Calculated properties

When Cd_Te in monoclinic Mg₂CdTe₃ [Cc] (site 4a at 0.37 0.09 0.12) is calculated with r2SCAN+rVV10 with HSE06 band edges, the transition level above valence band (+2/+1) is 1.23 eV, the transition level below conduction band (+2/+1) is 1.48 eV, the transition level above valence band (+1/0) is 1.25 eV and the transition level below conduction band (+1/0) is 1.46 eV.
When Nᵢ in orthorhombic Hf₃O₃N₂ [Cmcm] is calculated with r2SCAN with HSE06 band edges (remark: further charges may be stable), the transition level above valence band (+3/+1) is 1.13 eV, the transition level below conduction band (+3/+1) is 3.45 eV, the transition level above valence band (+1/0) is 1.52 eV, the transition level below conduction band (+1/0) is 3.06 eV, the transition level above valence band (0/-1) is 1.95 eV and the transition level below conduction band (0/-1) is 2.63 eV.
When Tl_Te in beta-Tl₂TeO₃ is calculated with HSE06, the transition level above valence band (-1/-3) is 1.81 eV and the transition level below conduction band (-1/-3) is 1.28 eV.
We ran r2SCAN with HSE06 band edges on interstitial Cd in MgCdO2 [R-3m] (remark: further charges may be stable) and found that its transition level above valence band (+2/0) is 2.81 eV and its transition level below conduction band (+2/0) is 0.12 eV.
When F_Se in trigonal BaSrZn₂O₂Se₂ [P3m1] (site 1a at 0 0 0.7) is calculated with r2SCAN with HSE06 band edges (remark: further charges may be stable), the transition level above valence band (+1/-1) is 2.40 eV and the transition level below conduction band (+1/-1) is 0.73 eV.
When Hf on In's site next to a vacancy of In in bixbyite In2O3 [Ia-3] is calculated with HSE06 (remark: the host may rearrange around Hf_In–v_In(+1)), the transition level above valence band (+1/-2) is 1.76 eV and the transition level below conduction band (+1/-2) is 0.84 eV.
When interstitial Ag in amorphous SiO2 (mean over sites) is calculated with HSE06 (remark: this method failed its lab check; a learned potential made the glass; HSE06 spreads holes too much in silica; often metastable), the transition level above valence band (+2/+1) is -0.72 eV and the transition level below conduction band (+2/+1) is 8.21 eV.
When V_O in monoclinic K₃NaTh₂O₆ [C2/c] (site 8f at 0.15 0.27 0.65) is calculated with HSE06 (remark: further charges may be stable), the transition level above valence band (+2/+1) is 2.45 eV, the transition level below conduction band (+2/+1) is 2.82 eV, the transition level above valence band (+1/0) is 4.01 eV and the transition level below conduction band (+1/0) is 1.25 eV.
When Cl on O's site in NaPO3NH3 [P63] is calculated with HSE06, the transition level above valence band (+1/-1) is 4.63 eV and the transition level below conduction band (+1/-1) is 2.43 eV.
When V_Ti in monoclinic Li₂Ti₆O₁₃ [C2/m] (site 4i at 0.23 0 0.77) is calculated with r2SCAN with HSE06 band edges (remark: further charges may be stable), the transition level above valence band (-1/-4) is 2.20 eV and the transition level below conduction band (-1/-4) is 2.43 eV.
When C_P in tetragonal Ca₄AsPO [I4mm] is calculated with r2SCAN with HSE06 band edges, the transition level above valence band (+1/0) is 0.36 eV, the transition level below conduction band (+1/0) is 1.67 eV, the transition level above valence band (0/-1) is 0.98 eV and the transition level below conduction band (0/-1) is 1.05 eV.
We ran HSE06 on Srᵢ in hexagonal Sr₄Nb₂O₉ [P6₃/m] (remark: further charges may be stable) and found that its transition level above valence band (+2/+1) is 3.58 eV, its transition level below conduction band (+2/+1) is 1.84 eV, its transition level above valence band (+1/0) is 3.75 eV and its transition level below conduction band (+1/0) is 1.67 eV.
When the V_Zn–Si_Zn complex in ZnO is calculated with PBE0, the transition level above valence band (+2/+1) is 0.39 eV and the transition level above valence band (+1/0) is 0.89 eV.
When V_O in monoclinic Rb₂WO₄ [C2/m] (site 4i at 0.17 0 0.63) is calculated with DD-RSH-CAM (remark: further charges may be stable), the transition level above valence band (+2/0) is 4.82 eV, the transition level below conduction band (+2/0) is 3.92 eV, the transition level above valence band (0/-1) is 8.12 eV and the transition level below conduction band (0/-1) is 0.62 eV.
When Te vacancy in AgZn2InTe4 [I-42m] is calculated with HSE06, the transition level above valence band (+2/0) is 0.40 eV, the transition level below conduction band (+2/0) is 1.13 eV, the transition level above valence band (0/-2) is 1.52 eV and the transition level below conduction band (0/-2) is 0.01 eV.
When S on N's site in Zn(NH3)CO3 [Pna21] is calculated with r2SCAN+rVV10 with HSE06 band edges, the transition level above valence band (+1/-1) is 3.03 eV and the transition level below conduction band (+1/-1) is 2.77 eV.